crystal	space group	functional	hardness parameter κ	upper bound on (BH)_max [kJ/m³]	spin contribution to the magnetization [T]
Fe5Pt	#65	r2SCAN+SOC	0.53	1026	2.27